Computed values

YPS4 in C2/m; r2SCAN+rVV10; average QTAIM atomic volume of Y: 15.0 Å3; average QTAIM atomic volume of P: 10.2 Å3; average QTAIM atomic volume of S: 30.9 Å3